YScCmSbO7 in Imma; r²SCAN; atomic volume 12.9 Å3/atom